DFT results

Q: What does GGA-PBEsol give for rock-salt NaF in Fm-3m, No. 225?
A: The cell volume (8 atoms) is 100.0 Å³ and the volume per atom is 12.50 Å³.

Q: What does HSE06 give for Mo4Ag in I4/m, No. 87?
A: The unit cell volume is 157.8 Å³, the number of formula units Z is 2 and the volume per atom is 15.78 Å³.

Task: estimate the r²SCAN result for RuIn3 in P4_2/mnm, No. 136.
Answer: volume of the unit cell 360.0 Å³ and number of formula units Z 4

Task: estimate the GGA-PBEsol result for SiCO4 in P1, No. 1.
Answer: volume of the conventional unit cell 142.7 Å³ and number of atoms in the cell 12

Q: What does r2SCAN+D3(BJ) give for AlGaS2F2 in Pm, No. 6?
A: The conventional cell volume is 114.2 Å³ and the number of formula units Z is 1.

Q: What does PET-MAD-S 1.6 (machine-learned potential) give for Hf4InAl in Cmmm, No. 65?
A: The unit cell volume is 251.7 Å³ and the number of formula units Z is 2.

Q: What does HSE06 give for SnCd3SeTe3 in R3m, No. 160?
A: The unit cell volume (hexagonal axes) is 824.9 Å³ and the number of formula units Z is 3.

Task: estimate the LDA result for HfTiN2 in P4/mmm.
Answer: unit cell volume (4 atoms) 41.07 Å³ and volume per atom 10.27 Å³

Q: What does r²SCAN give for A15 V3Sn in Pm-3n?
A: The conventional cell volume (Z = 2) is 120.2 Å³ and the volume per atom is 15.02 Å³.

Task: estimate the r²SCAN result for YNi3CuAl in P2/m, No. 10.
Answer: unit cell volume 84.78 Å³, number of atoms in the cell 6 and volume per atom 14.13 Å³

Task: estimate the r²SCAN result for MnRu2Ga3 in P-3m1, No. 164.
Answer: cell volume V 81.78 Å³ and number of atoms in the cell 6

Q: What does HSE06 give for In2PbC in P63/mmc?
A: The unit cell volume (Z = 2) is 166.1 Å³.